First-principles data

Task: estimate the HISS result for AuZn3 (Pm-3m).
Answer: volume of the conventional unit cell 60.30 Å³, number of formula units Z 1 and volume per atom 15.08 Å³

Q: What does DFT-LDA give for TaMo3 (P4/mmm)?
A: The volume of the conventional unit cell (Z = 1) is 62.06 Å³ and the volume per atom is 15.52 Å³.

Q: What does MACE-MPA-0+D3(BJ) (machine-learned potential) give for Te5Se (C2) (remark: doubtful)?
A: The volume of the conventional unit cell (Z = 2) is 351.6 Å³.

Task: estimate the DFT (r2SCAN) result for CaTi2Te5 (Cmcm).
Answer: volume of the conventional unit cell (Z = 4) 928.0 Å³

Task: estimate the r2SCAN+rVV10 result for Cu3PS4 (I-42m).
Answer: volume of the conventional unit cell 271.2 Å³ and number of formula units Z 2

Task: estimate the DFT (r2SCAN) result for L10 AgAu (P4/mmm).
Answer: volume of the conventional unit cell 34.72 Å³, number of atoms in the cell 2 and volume per atom 17.36 Å³

Task: estimate the HSE06+D3 result for Cs6OSe2 (P-3m1).
Answer: volume of the conventional unit cell (9 atoms) 321.8 Å³

Task: estimate the PET-OMat-S (machine-learned potential) result for Sc4GaB2N7 (Cm).
Answer: volume of the conventional unit cell (Z = 2) 327.1 Å³

Q: What does DFT (r2SCAN) give for Sc7Pd2Te2 (Imm2)?
A: The volume of the conventional unit cell (22 atoms) is 495.7 Å³ and the volume per atom is 22.53 Å³.

Task: estimate the PET-OMat-S (machine-learned potential) result for Sr2OS (R-3m).
Answer: volume of the conventional unit cell (hexagonal axes, Z = 3) 268.1 Å³

Q: What does GFN1-xTB (tight binding) give for HfTi3O8 (P2)?
A: The volume of the conventional unit cell is 115.9 Å³ and the number of formula units Z is 1.

Q: What does CHGNet 0.3.0 (machine-learned potential) give for In2PAs (Cm)?
A: The volume of the conventional unit cell is 672.4 Å³ and the number of formula units Z is 6.

Task: estimate the PBEsol+D3(BJ) result for CdSnO3 (R32).
Answer: volume of the conventional unit cell (hexagonal axes, 30 atoms) 387.1 Å³ and volume per atom 12.90 Å³

Q: What does rMS-RPBEl give for V2Zn2C (R-3m)?
A: The volume of the conventional unit cell (hexagonal axes, 15 atoms) is 188.8 Å³ and the volume per atom is 12.58 Å³.

Q: What does r2SCAN+rVV10 give for MoNi (P4/mmm)?
A: The volume of the conventional unit cell is 25.75 Å³ and the number of formula units Z is 1.

Task: estimate the DFT (r2SCAN) result for Cd4SiGeSe8 (Amm2).
Answer: volume of the conventional unit cell 797.5 Å³, number of atoms in the cell 28 and volume per atom 28.48 Å³